Simulation summary

Compound, Space group, System, Method, Net moment [μB per atom]
Mg5Se3, #166, -, r2SCAN+rVV10, 0.00
VOBr2, Immm, spins alternating (110) planes, LDA, 0.00